## Mg2 N3 Ta1(111) surface (C2/m), MgTaN<sub>2</sub> termination above N
DFT (r2SCAN) results
isotropic part of the surface stress tensor (positive for tension): 1.0 N/m

## europium digermanide(110) surface (Cmmm), a half layer of Eu termination above Ge
DFT (r2SCAN) results
isotropic part of the surface stress tensor (positive for tension): 0.2 N/m

## vacancy-ordered double perovskite rubidium hexachlorozirconate(111) surface, RbCl<sub>3</sub> termination above Zr
r2SCAN+rVV10 results
isotropic part of the surface stress tensor (positive for tension): 0.0 N/m

## half-Heusler YNiBi(100) surface, a half layer of Ni termination above YBi
DFT (r2SCAN) results
isotropic part of the surface stress tensor (positive for tension): 0.0 N/m

## Co2 Mo3 N1(211) surface (P4<sub>1</sub>32), Mo termination above 2 Mo
DFT (r2SCAN) results
isotropic part of the surface stress tensor (positive for tension): 1.4 N/m

## La1 Se6 Y3(001) surface (P2<sub>1</sub>/m), Se termination above YSe
r2SCAN+rVV10 results
isotropic part of the surface stress tensor (positive for tension): 0.7 N/m

## Ge2 Ru2 Tb1(103) surface (I4/mmm), Ru termination above Ge
DFT (r2SCAN) results
isotropic part of the surface stress tensor (positive for tension): 0.9 N/m

## Ba6 Bi3 O2(101) surface (I4/mmm), Ba termination above O
r2SCAN+rVV10 results
isotropic part of the surface stress tensor (positive for tension): 0.6 N/m

## hcp technetium(10-10) surface, Tc termination above Tc
DFT (r2SCAN) results
isotropic part of the surface stress tensor (positive for tension): 3.5 N/m

## Fe5 Si3(100) surface (Im-3m), a half layer of Fe termination above FeSi<sub>3</sub>
DFT (r2SCAN) results
isotropic part of the surface stress tensor (positive for tension): 3.4 N/m

## WCo3 (Pmmn), (010) surface, ending in half a plane of Co over WCo
DFT (r2SCAN) results
isotropic part of the surface stress tensor (positive for tension): 1.9 N/m

## Hf2 Ni3 Si4(101) surface (Cmce), Hf termination above Si
DFT (r2SCAN) results
isotropic part of the surface stress tensor (positive for tension): 3.0 N/m

## La1 Pt1(001) surface (Cmcm), a half layer of La1 Pt1 termination above La1 Pt1
DFT (r2SCAN) results
isotropic part of the surface stress tensor (positive for tension): 0.9 N/m

## B1 La1 N1 Ni1(100) surface (P4/nmm), B1 La1 N1 Ni1 termination above B1 La1 N1 Ni1
DFT (r2SCAN) results
isotropic part of the surface stress tensor (positive for tension): 1.4 N/m

## Sr3Ru2O7 (I4/mmm), (101) surface, ending in half a plane of Sr over O, Sr and O
DFT (r2SCAN) results
isotropic part of the surface stress tensor (positive for tension): 1.5 N/m

## BaOs2P2 (I4/mmm), (101) surface, ending in P over Os
DFT (r2SCAN) results
isotropic part of the surface stress tensor (positive for tension): 1.0 N/m